Calculated properties

Task: estimate the r2SCAN with spin–orbit coupling result for conduction electrons in orthorhombic CsPdCl₃ (#72).
Answer: (S²σ/τ)_max at T = 300 K 9.9 ×10¹⁰ W/(m K² s)

Task: estimate the r2SCAN with spin–orbit coupling result for holes in triclinic SrH₄P₂O₆ (#2) (remark: The holes are so heavy that they may hop rather than move in bands, which the calculation assumes).
Answer: (S²σ/τ)_max at T = 300 K 11 ×10¹⁰ W/(m K² s), (S²σ/τ)_max at T = 600 K 13 ×10¹⁰ W/(m K² s) and (S²σ/τ)_max at T = 900 K 12 ×10¹⁰ W/(m K² s)

Task: estimate the HSE06 with spin–orbit coupling result for conduction electrons in triclinic C₆H₁₆O₄SSn (#2).
Answer: (S²σ/τ)_max at T = 300 K 3.8 ×10¹⁰ W/(m K² s), (S²σ/τ)_max at T = 600 K 9.4 ×10¹⁰ W/(m K² s) and (S²σ/τ)_max at T = 900 K 13 ×10¹⁰ W/(m K² s)

Q: What does r2SCAN with spin–orbit coupling give for holes in Ag2HgSnSe2S2 (Fmm2) (remark: The undoped crystal's own electrons and holes change the coefficient by 10 μV/K or more up to 10¹⁹ per cm³ at 300 K, up to 10²⁰ at 600 K and up to 10²⁰ at 900 K, and the second set's often at heavier doping and lower temperature too. Those values, of which some even have their sign reversed, hang on the gap, and on giving electrons and holes the same relaxation time. r2SCAN usually makes a gap too narrow. HSE06 gives these bands a gap of 0.59 eV)?
A: The (S²σ/τ)_max at T = 300 K is 19 ×10¹⁰ W/(m K² s), the (S²σ/τ)_max at T = 600 K is 46 ×10¹⁰ W/(m K² s) and the (S²σ/τ)_max at T = 900 K is 68 ×10¹⁰ W/(m K² s).

Task: estimate the HSE06 with spin–orbit coupling result for electrons in AgHgAsS3 (Cc).
Answer: (S²σ/τ)_max at T = 300 K 3.7 ×10¹⁰ W/(m K² s), (S²σ/τ)_max at T = 600 K 9.4 ×10¹⁰ W/(m K² s) and (S²σ/τ)_max at T = 900 K 17 ×10¹⁰ W/(m K² s)

Task: estimate the r2SCAN with spin–orbit coupling result for conduction electrons in monoclinic SrInTaO₅ (#15).
Answer: (S²σ/τ)_max at T = 300 K 2.8 ×10¹⁰ W/(m K² s), (S²σ/τ)_max at T = 600 K 7.6 ×10¹⁰ W/(m K² s) and (S²σ/τ)_max at T = 900 K 13 ×10¹⁰ W/(m K² s)

Task: estimate the r2SCAN with spin–orbit coupling result for holes in orthorhombic Mg₂ZnO₃ (#36).
Answer: (S²σ/τ)_max at T = 300 K 14 ×10¹⁰ W/(m K² s), (S²σ/τ)_max at T = 600 K 28 ×10¹⁰ W/(m K² s) and (S²σ/τ)_max at T = 900 K 31 ×10¹⁰ W/(m K² s)

Q: What does HSE06 with spin–orbit coupling give for holes in rhombohedral RbScS₂ (#166)?
A: The (S²σ/τ)_max at T = 300 K is 10 ×10¹⁰ W/(m K² s), the (S²σ/τ)_max at T = 600 K is 24 ×10¹⁰ W/(m K² s) and the (S²σ/τ)_max at T = 900 K is 37 ×10¹⁰ W/(m K² s).

Q: What does HSE06 give for electrons in RbNdTe2 (R-3m)?
A: The (S²σ/τ)_max at T = 300 K is 13 ×10¹⁰ W/(m K² s), the (S²σ/τ)_max at T = 600 K is 35 ×10¹⁰ W/(m K² s) and the (S²σ/τ)_max at T = 900 K is 62 ×10¹⁰ W/(m K² s).

Q: What does r2SCAN with spin–orbit coupling give for holes in OsSi2 (C2/m) (remark: The undoped crystal's own electrons and holes change the coefficient by 10 μV/K or more up to 10²⁰ per cm³ at 300 K, up to 10²⁰ at 600 K and up to 10²¹ at 900 K, and the second set's often at heavier doping and lower temperature too. Those values hang on the overlap, and on giving electrons and holes the same relaxation time. HSE06 gives these bands a gap of 0.24 eV)?
A: The (S²σ/τ)_max at T = 300 K is 10 ×10¹⁰ W/(m K² s), the (S²σ/τ)_max at T = 600 K is 25 ×10¹⁰ W/(m K² s) and the (S²σ/τ)_max at T = 900 K is 38 ×10¹⁰ W/(m K² s).

Task: estimate the HSE06 with spin–orbit coupling result for electrons in Pb2(HF2)(PF6)F2 (P-1).
Answer: (S²σ/τ)_max at T = 300 K 12 ×10¹⁰ W/(m K² s), (S²σ/τ)_max at T = 600 K 17 ×10¹⁰ W/(m K² s) and (S²σ/τ)_max at T = 900 K 20 ×10¹⁰ W/(m K² s)

Task: estimate the HSE06 with spin–orbit coupling result for conduction electrons in triclinic AgCN₄H₄ (#2).
Answer: (PF/τ)_max (300 K, abs(S) ≥ 100 μV/K) 11 ×10¹⁰ W/(m K² s)

Q: What does HSE06 with spin–orbit coupling give for holes in tetragonal Ba₄ZrTi₃O₁₂ (#107)?
A: The (S²σ/τ)_max at T = 300 K is 13 ×10¹⁰ W/(m K² s), the (S²σ/τ)_max at T = 600 K is 31 ×10¹⁰ W/(m K² s) and the (S²σ/τ)_max at T = 900 K is 47 ×10¹⁰ W/(m K² s).

Task: estimate the r2SCAN with spin–orbit coupling result for conduction electrons in tetragonal BeSO₄ (#82).
Answer: (S²σ/τ)_max at T = 300 K 3.2 ×10¹⁰ W/(m K² s), (S²σ/τ)_max at T = 600 K 8.9 ×10¹⁰ W/(m K² s) and (S²σ/τ)_max at T = 900 K 16 ×10¹⁰ W/(m K² s)

Task: estimate the HSE06 with spin–orbit coupling result for conduction electrons in orthorhombic CaTiO₃.
Answer: (S²σ/τ)_max at T = 300 K 29 ×10¹⁰ W/(m K² s), (S²σ/τ)_max at T = 600 K 69 ×10¹⁰ W/(m K² s) and (S²σ/τ)_max at T = 900 K 100 ×10¹⁰ W/(m K² s)

Task: estimate the r2SCAN with spin–orbit coupling result for conduction electrons in hexagonal Ca₂NI (#194).
Answer: (S²σ/τ)_max at T = 300 K 12 ×10¹⁰ W/(m K² s), (S²σ/τ)_max at T = 600 K 30 ×10¹⁰ W/(m K² s) and (S²σ/τ)_max at T = 900 K 49 ×10¹⁰ W/(m K² s)